| Compound | Symmetry | experiment | Theory | Result |
|---|---|---|---|---|
| LaCo₃Si₂ | #74 | - | r2SCAN | mean interband ε″ (800–2500 nm) 37 |
| GaN (gallium(III) nitride) | #136 | GaN (P63mc): thermal conductivity = 2 W/(cm K) (single crystal, 1e+18 carriers per cm³, in the basal plane, 298 K, n-type, laser flash), thermal conductivity = 200 W/(m K) (along c); GaN (phase not stated): thermal conductivity = 2.3 W/(cm K) (single crystal, approximate value, dislocation density below mid 10^6) | PET-OMAD-S (machine-learned potential) | orientation-averaged phonon thermal conductivity at 300 K 129.2 W/(m·K); κL (⊥ c, 300 K) 116.1 W/(m·K); κph ∥ c at 300 K 155.5 W/(m·K); isotopically pure lattice thermal conductivity κ_pure at 300 K, averaged over x, y and z 139.4 W/(m·K) |